SevenNet-0 (machine-learned potential) run on TaIr7 (space group Fm-3m, #225) finished: cell volume V = 477.5 Å³, number of atoms in the cell = 32, volume per atom = 14.92 Å³
PET-MAD-S 1.6 (machine-learned potential) run on LaB4 (space group P4/mbm) finished: volume of the unit cell = 224.8 Å³, number of atoms in the cell = 20
DFT-PBE run on hcp Ru (space group P63/mmc) finished: conventional cell volume = 27.31 Å³, number of atoms in the cell = 2, volume per atom = 13.66 Å³
MACE-MPA-0 (machine-learned potential) run on PbB2SnO6 (space group R-3, #148) finished: unit cell volume (hexagonal axes) = 376.5 Å³, number of atoms in the cell = 30, volume per atom = 12.55 Å³
PET-OMAD-S (machine-learned potential) run on Hf2Zr2Si4Se3S (space group I4mm, #107) finished: volume of the conventional unit cell = 418.5 Å³, number of formula units Z = 2
SevenNet-l3i5 (machine-learned potential) run on Sr4Ag3AuBi4 (space group P-43m, #215) finished: cell volume V (12 atoms) = 373.3 Å³
MACE-MPA-0 (machine-learned potential) run on Co2Pt3Ni2 (space group R3m) finished: volume of the unit cell (hexagonal axes, 21 atoms) = 281.8 Å³
MACE-MPA-0 (machine-learned potential) run on V3C2 (space group Cmcm, #63) finished: cell volume (20 atoms) = 196.8 Å³
MACE-MPA-0 (machine-learned potential) run on In2AlNP2 (space group P3m1, #156) finished: unit-cell volume = 124.7 Å³, number of atoms in the cell = 6, volume per atom = 20.78 Å³
DFT (r2SCAN) run on Sr2MgWO6 (space group Fm-3m) finished: cell volume = 495.2 Å³, number of formula units Z = 4
hybrid DFT (HSE06) run on SrCrFeP2 (space group I-4m2) (remark: doubtful) finished: volume of the conventional unit cell (Z = 2) = 181.5 Å³
rVV10 run on r-BN (space group R3m) finished: volume of the unit cell (hexagonal axes) = 54.10 Å³, number of atoms in the cell = 6, volume per atom = 9.016 Å³
revPBE run on Co3PdFe3 (space group R3) finished: cell volume V (hexagonal axes, Z = 3) = 259.2 Å³, volume per atom = 12.34 Å³
PET-OMAD-S (machine-learned potential) run on Ti2WVSi4 (space group Pmmm) finished: unit cell volume = 111.1 Å³, number of atoms in the cell = 8
PET-MAD-S 1.6 (machine-learned potential) run on Mg2SSe (space group Pmc21) finished: cell volume = 195.9 Å³, number of formula units Z = 2
r2SCAN+SOC run on HfTiN (space group Cmmm, #65) finished: unit-cell volume = 165.5 Å³, number of formula units Z = 4
SevenNet-0 (machine-learned potential) run on U2Co3Ge (space group P63/mmc) finished: volume of the unit cell (Z = 2) = 177.7 Å³
optB88-vdW run on rutile WO2 (space group P4_2/mnm, #136) finished: unit cell volume (6 atoms) = 66.68 Å³
DFT-PBE run on TaNb3 (space group Fm-3m, #225) finished: cell volume = 291.3 Å³, number of formula units Z = 4
DFT-PBE run on Ta2GeC (space group Immm, #71) finished: cell volume V (8 atoms) = 122.1 Å³, volume per atom = 15.27 Å³
rVV10 run on CaMg2Bi2 (space group P-3m1, #164) finished: cell volume = 154.1 Å³, number of formula units Z = 1, volume per atom = 30.83 Å³
DFT-PBEsol run on Mg5ZnS6 (space group P4/mmm, #123) finished: cell volume V (12 atoms) = 205.3 Å³, volume per atom = 17.11 Å³
DFT (LDA) run on CdCl2 (space group R-3m) finished: unit cell volume (hexagonal axes) = 206.8 Å³, number of atoms in the cell = 9
EAM (force field) run on beta-NiAl finished: cell volume V = 26.65 Å³, number of formula units Z = 1, volume per atom = 13.32 Å³